DFT results

Compound  Symmetry  Theory  Result
orthorhombic Y3Mg2CoSi3  Amm2  DFT-r2SCAN  cell volume (18 atoms) 353.3 Å³; volume per atom 19.63 Å³
orthorhombic Li2MgCl2Br2  Cmmm  DFT-PBEsol  cell volume (Z = 2) 292.5 Å³
triclinic Y4Al2SnPbSi4  P-1  MACE-MPA-0 (machine-learned potential)  volume of the conventional unit cell (Z = 1) 260.0 Å³
hexagonal HfPtAl  P-62m  DFT-r2SCAN  unit cell volume (Z = 3) 156.8 Å³
monoclinic CuHgFeS3  C2  DFT-r2SCAN  conventional cell volume (Z = 4) 491.0 Å³; volume per atom 20.46 Å³
YAgTe2  P-421m  DFT-r2SCAN  volume of the conventional unit cell (8 atoms) 239.5 Å³
orthorhombic Sc5AsTe4  Immm  DFT-r2SCAN  volume of the unit cell (20 atoms) 490.1 Å³
tetragonal Cs3GaF6  I4/mmm  DFT-PBEsol  unit cell volume 415.8 Å³; number of formula units Z 2
CaMnO3  Pnma  r²SCAN+U  cell volume V 206.0 Å³; number of formula units Z 4; volume per atom 10.30 Å³
YScIrPd  F-43m  DFT-r2SCAN  unit cell volume (16 atoms) 302.1 Å³; volume per atom 18.88 Å³
HfSnSe4  C2/m  PBE+D3(BJ)  conventional cell volume 603.9 Å³; number of atoms in the cell 24; volume per atom 25.16 Å³
tetragonal ordered Ta0.5Nb0.5N  P4/mmm  SevenNet-l3i5 (machine-learned potential)  conventional cell volume 43.59 Å³; number of atoms in the cell 4